{"formula": "Sr2AuGe2 (strontium gold germanide)", "sg": "C2/m", "xc": "LDA", "cell volume (20 atoms) [Å³]": 489.4}
{"formula": "As2S3 (diarsenic trisulfide)", "sg": "Pnma", "xc": "PET-OMat-S+D3(BJ) (machine-learned potential)", "cell volume [Å³]": 420.3, "number of atoms in the cell": 20}